| compound | symmetry | system | theory | remark | average electron effective mass [mₑ] | measured |
|---|---|---|---|---|---|---|
| antifluorite Rb2Se | - | biaxial ε∥ = -2.25%, (001) plane | revTPSS | - | 0.33 | - |
| PbMgS2 | R3m | - | r2SCAN+rVV10 | - | 0.53 | - |
| H6O4PbZr3 | Fm-3m | 12 GPa | DFT (PBEsol) | - | 0.93 | - |
| AlNbO4 | Pnc2 | - | DFT (PBEsol) | doubtful | 3.16 | - |
| CaN4Sr3Zn2 | Amm2 | - | DFT-LDA | doubtful | 0.63 | - |
| NaSbN2 | R-3m | - | SCAN | - | 0.21 | - |
| Mg2PtTe2I4 | P-3m1 | - | r2SCAN meta-GGA | - | 0.53 | - |
| B6P | R-3m | biaxial ε∥ = +1.2%, (0001) plane | DFT (PBEsol) | - | 0.37 | - |
| cubic CeO2 | - | - | WC | doubtful | 3.45 | - |
| Mg2ZnO3 | I4/mmm | +2.25% biaxial strain in the (001) plane | DFT (PBEsol) | - | 0.28 | - |
| 3C-CSi | - | -1% strain applied along the [110] axis | PBE+D3(BJ) | - | 0.28 | unstrained CSi (zincblende, F-43m): electron mass 0.31 m_e |
| Cd2SSe | P-4m2 | - | AM05 | - | 0.08 | - |
| antifluorite Na2Se | Fm-3m | 2 GPa | DFT-LDA | - | 0.22 | - |
| CsKTe | F-43m | - | r2SCAN+D4 | - | 0.33 | - |
| YNiSb | F-43m | - | DFT-LDA | - | 0.74 | - |
| SSeSn2 | Pmc21 | - | r2SCAN meta-GGA | - | 0.23 | - |